rev-vdW-DF2 predicts that BSb in Fmm2 has a unit cell volume (Z = 4) of 183.5 Å³.
HSE06+D3(BJ) gives MoSe4Ta in P-6m2 a cell volume V (Z = 1) of 118.2 Å³.
DFT-r2SCAN predicts that CrNiO4 in Cmcm has a unit cell volume of 271.7 Å³, a number of atoms in the cell of 24 and a volume per atom of 11.32 Å³.
DFT-PBEsol gives Ag2Al2SeS3 in C2/m a unit-cell volume (32 atoms) of 918.2 Å³.
r²SCAN+rVV10 gives Ca6Se8Y in Fm-3m a unit cell volume (60 atoms) of 1630 Å³ and a volume per atom of 27.16 Å³.
vdW-DF gives Ga2O6Sr3 in I4/mmm a unit cell volume (Z = 2) of 322.6 Å³.
DFT-r2SCAN predicts that Sn2ZrTiO6 in Pmm2 has a unit cell volume of 137.8 Å³ and a number of atoms in the cell of 10.
MACE-MPA-0+D3(BJ) (machine-learned potential) predicts that F4Sn in I4/mmm has a volume of the conventional unit cell of 139.6 Å³, a number of atoms in the cell of 10 and a volume per atom of 13.96 Å³.